{"formula": "BaSb2Te4", "sg": "C2/m, monoclinic", "xc": "r2SCAN+rVV10", "magnetization M [μB/atom]": 0.00}
{"formula": "CuGaGeS4", "sg": "I-4", "xc": "r2SCAN+rVV10", "magnetization M [μB/atom]": 0.00}
{"formula": "AgAlGeSe4", "sg": "I-4, tetragonal", "xc": "r2SCAN+rVV10", "magnetization M [μB/atom]": 0.00}
{"formula": "CaGeSeO6", "sg": "P-6c2", "xc": "DFT (r2SCAN)", "magnetization M [μB/atom]": 0.00}
{"formula": "TaFe3C", "sg": "P4/mmm", "xc": "DFT (r2SCAN)", "magnetization M [μB/atom]": 1.51}
{"formula": "barium hydride iodide", "sg": "P4/nmm, tetragonal", "xc": "r2SCAN+rVV10", "magnetization M [μB/atom]": 0.00}
{"formula": "ThOsSb3", "sg": "Pbcm", "xc": "revTPSS", "magnetization M [μB/atom]": 0.00}
{"formula": "PuSn", "sg": "Fm-3m, cubic", "xc": "DFT (r2SCAN)", "remark": "not the ground state", "magnetization M [μB/atom]": 2.71}
{"formula": "Mg15Hf48GeN16", "sg": "Fmm2", "xc": "DFT (r2SCAN)", "magnetization M [μB/atom]": 0.00}
{"formula": "KLiTcF6", "sg": "P-31c, trigonal", "xc": "DFT (r2SCAN)", "magnetization M [μB/atom]": 0.33}
{"formula": "Ba2WS5", "sg": "Pnma, orthorhombic", "xc": "r2SCAN+rVV10", "magnetization M [μB/atom]": 0.00}
{"formula": "Ba2SrBiO6", "sg": "P-31c, trigonal", "xc": "DFT (r2SCAN)", "magnetization M [μB/atom]": 0.10}
{"formula": "CoRuAsO6", "sg": "P-31c, trigonal", "xc": "r2SCAN+U", "magnetization M [μB/atom]": 0.00}
{"formula": "TiRhIr2Al4", "sg": "R-3m, rhombohedral", "xc": "DFT (r2SCAN)", "magnetization M [μB/atom]": 0.00}
{"formula": "BiGeRuO7", "sg": "P1, triclinic", "xc": "r2SCAN+rVV10", "magnetization M [μB/atom]": 0.00}
{"formula": "Y4Mg3Sn", "sg": "R-3m", "xc": "DFT (r2SCAN)", "magnetization M [μB/atom]": 0.00}
{"formula": "Ba6Ag2Zn", "sg": "Immm, orthorhombic", "xc": "DFT (r2SCAN)", "magnetization M [μB/atom]": 0.01}
{"formula": "Sr2MgAs2", "sg": "Cmc21, orthorhombic", "xc": "HSEsol", "magnetization M [μB/atom]": 0.00}
{"formula": "CrMn2Ga", "sg": "Fm-3m, cubic", "xc": "BLYP", "remark": "doubtful", "magnetization M [μB/atom]": 0.94}
{"formula": "CsRbRhCl4Br2", "sg": "I-4m2", "xc": "DFT (r2SCAN)", "magnetization M [μB/atom]": 0.11}
{"formula": "Mn3WO6", "sg": "R-3, rhombohedral", "case": "uniaxially strained by -0.5% along [11-20]", "xc": "DFT (LDA)", "remark": "not the ground state", "magnetization M [μB/atom]": 1.50}
{"formula": "FeRu3Al2", "sg": "P-3m1, trigonal", "xc": "DFT (r2SCAN)", "magnetization M [μB/atom]": 0.00}
{"formula": "AuGa3O6", "sg": "P2/m", "xc": "hybrid DFT (HSE06)", "magnetization M [μB/atom]": 0.00}
{"formula": "Li3MgBeAl7Sb4Te8", "sg": "P1, triclinic", "xc": "r2SCAN+rVV10", "magnetization M [μB/atom]": 0.00}